Calculated properties

compound  space group  theory  conventional cell volume [Å³]  number of atoms in the cell
dysprosium yttrium vanadium oxide DyYV2O8  I-4m2  SOGGA  314.6  24